First-principles data

A (201)-oriented surface of palladium tin antimonide (Pd$_6$SnSb) (P4/mmm, tetragonal) was studied in DFT (r2SCAN), where its energy of oxygen adsorption with the regularized-restored SCAN (r²SCAN) functional equals 1.484 eV, its ΔE$_{ads}$(OOH) at the r²SCAN level equals 4.01 eV and its difference in adsorption energy (O minus OOH) at the r2SCAN level equals -2.53 eV. The (001) surface of FeCo4Ga3 (P4/mmm) was studied in DFT (r2SCAN), where its energy of oxygen adsorption with the regularized-restored SCAN (r²SCAN) functional equals -1.03 eV, its energy of nitrogen adsorption with the regularized-restored SCAN (r²SCAN) functional equals -1.35 eV and its nitrogen adsorption energy minus oxygen adsorption energy with the r2SCAN meta-GGA functional equals -0.323 eV.